DFT results

formula, space group, functional, remark, direct absorption onset at α = 1 μm⁻¹ [eV], calculated optical absorption onset relative to Eg [eV], direct absorption onset at α = 10 μm⁻¹ [eV], direct-transition absorption coefficient α(589 nm) [per μm], theoretical maximum power conversion efficiency of a 0.5 μm thick solar cell from direct absorption [%]
C6H10N4, P21/c, r2SCAN+rVV10 shifted to the HSE06 gap, -, 4.05, 0.21, 4.11, 0.00, 0.0
PbCrIO6, P312, r2SCAN shifted to the HSE06 gap, -, 3.42, 0.07, 3.57, 0.00, 1.6
Li2RaMg(PO4)2, P-3, r2SCAN shifted to the HSE06 gap, -, 8.21, 1.06, 8.60, 0.00, 0.0
MgZn2O3, P-3m1, r2SCAN shifted to the HSE06 gap, -, 4.70, 0.94, 5.06, 0.00, 0.0
bismuth metaphosphate, C2221, r2SCAN shifted to the HSE06 gap + SOC, -, 5.39, 0.05, 5.46, 0.00, 0.0
LaNdCu2O4, P-3m1, r2SCAN shifted to the HSE06 gap, 4f levels left out, 3.89, 0.11, 4.06, 0.00, 0.1
LuAlO3, I4/mcm, r2SCAN shifted to the HSE06 gap, -, 6.46, 0.78, 7.07, 0.00, 0.0
AcMo(BO3)2, R-3, r2SCAN+U shifted to the HSE06 gap, -, 4.45, 0.71, 6.17, 0.00, 0.0
RbNaMnCl4, P21/m, r2SCAN+U+rVV10 shifted to the HSE06 gap, -, 5.64, 0.39, 6.56, 0.00, 0.0
MnPo2O6, P21/c, r2SCAN+U shifted to the HSE06 gap, -, 3.59, 0.26, 4.04, 0.00, 0.9
Cr(OH)3, R-3, r2SCAN+U shifted to the HSE06 gap, -, 4.61, 0.21, 5.31, 0.00, 0.0
A-type Lu2O3, P-3m1, r2SCAN shifted to the HSE06 gap, -, 5.60, 0.06, 6.32, 0.00, 0.0
K3La(AsO4)2, P21, r2SCAN shifted to the HSE06 gap, -, 6.60, 0.59, 6.88, 0.00, 0.0
GaAl2VO6, R3, r2SCAN+U shifted to the HSE06 gap, -, 3.42, 0.09, 5.66, 0.00, 0.9
SrNiSi2O6, C2/c, r2SCAN+U shifted to the HSE06 gap, -, 5.91, 0.13, 7.01, 0.00, 0.0
RbK3Na2Br6, C2/m, r2SCAN+rVV10 shifted to the HSE06 gap, -, 5.47, 0.02, 6.21, 0.00, 0.0